Simulation summary

crystal, symmetry, theory, result
BaCu(CO3)2, "P-1, triclinic", r2SCAN+U, unit cell volume (10 atoms) 128.9 Å³
Rb2TiF5, "Immm, orthorhombic", r2SCAN+U, cell volume V (16 atoms) 300.5 Å³; volume per atom 18.78 Å³